Calculated properties

Pt3AuSb8 (R-3); r2SCAN; ΔE<sub>hull</sub> 9 meV per atom; cohesive energy E<sub>c</sub> 3.81 eV atom⁻¹; DOS(E<sub>F</sub>) 0.30 per eV per atom; γ<sub>band</sub> 8.5 mJ/(mol K²); ρ<sub>calc</sub> 10.32 g/cc; SOC-corrected formation energy -0.396 eV atom⁻¹
La<sub>4</sub>InTe<sub>3</sub> (I4/mmm, No. 139); r²SCAN+rVV10; ΔE<sub>hull</sub> 0.0 meV per atom; cohesive energy E<sub>c</sub> 4.94 eV atom⁻¹; DOS(E<sub>F</sub>) 0.37 per eV per atom; γ<sub>band</sub> 6.96 mJ/(mol K²); ρ<sub>calc</sub> 6.40 g/cc; SOC-corrected formation energy -1.555 eV atom⁻¹
YPdSn (Pnma, No. 62); r2SCAN; ΔE<sub>hull</sub> 0.0 meV per atom; cohesive energy E<sub>c</sub> 4.82 eV atom⁻¹; DOS(E<sub>F</sub>) 0.43 per eV per atom; γ<sub>band</sub> 3.06 mJ/(mol K²); ρ<sub>calc</sub> 7.88 g/cc; SOC-corrected formation energy -0.988 eV atom⁻¹
CuHgInTe<sub>3</sub> (Cm, No. 8); r²SCAN+rVV10; ΔE<sub>hull</sub> 4 meV per atom; cohesive energy E<sub>c</sub> 2.78 eV atom⁻¹; DOS(E<sub>F</sub>) 0.002 per eV per atom; γ<sub>band</sub> 0.024 mJ/(mol K²); ρ<sub>calc</sub> 6.72 g/cc; SOC-corrected formation energy -0.273 eV atom⁻¹